Simulation summary

We ran PBE+D3(BJ) on trigonal Ga2SeS [P3m1] and found that its cell volume (8 atoms) is 184.7 Å³.
When tetragonal Rb2AgF5 [P4/mmm] is calculated with DFT-r2SCAN, the cell volume is 159.4 Å³ and the number of atoms in the cell is 8.
When monoclinic CuSc2O4 [P21/c] is calculated with DFT-r2SCAN, the cell volume is 155.7 Å³ and the number of formula units Z is 2.
When tetragonal CrNbVO6 [P-421m] is calculated with r2SCAN+U, the cell volume is 189.4 Å³ and the number of formula units Z is 2.
We ran DFT-PBEsol on orthorhombic Y2Ni2Cu [Immm] and found that its cell volume (Z = 2) is 172.6 Å³.
We ran DFT-r2SCAN on orthorhombic CaFeRh [Imma] and found that its cell volume (Z = 4) is 209.8 Å³.
We ran r2SCAN+D3(BJ)-ATM on tetragonal BaLaTi2O5 [P4/mmm] and found that its cell volume is 120.6 Å³ and its number of formula units Z is 1.
When monoclinic La6As2SeS3 [C2/m] is calculated with r2SCAN+rVV10, the cell volume is 650.2 Å³, the number of atoms in the cell is 24 and the volume per atom is 27.09 Å³.
When tetragonal K5AgO2S [P4/mmm] is calculated with SCAN+rVV10, the cell volume (Z = 1) is 242.9 Å³.
We ran DFT-PBEsol on ZrCo5 [F-43m] and found that its cell volume is 291.0 Å³ and its number of atoms in the cell is 24.
We ran DFT-r2SCAN on hexagonal BaSrMg12Zn8 [P-6m2] and found that its cell volume is 472.5 Å³ and its number of atoms in the cell is 22.
When orthorhombic FeCdIn8 [C222] is calculated with WC, the cell volume is 489.8 Å³, the number of atoms in the cell is 20 and the volume per atom is 24.49 Å³.
When orthorhombic AgTaS3 [Cmcm] is calculated with r2SCANh, the cell volume is 372.0 Å³ and the number of formula units Z is 4.
We ran r2SCAN+U on orthorhombic NdNiO3 and found that its cell volume is 223.0 Å³, its number of atoms in the cell is 20 and its volume per atom is 11.15 Å³.
When seifertite (SiO2) [Pbcn] is calculated with r2SCAN0, the cell volume (12 atoms) is 89.88 Å³ and the volume per atom is 7.490 Å³.
When hexagonal HgS [P63mc] is calculated with DFT-PBEsol, the cell volume (Z = 6) is 305.5 Å³ and the volume per atom is 25.46 Å³.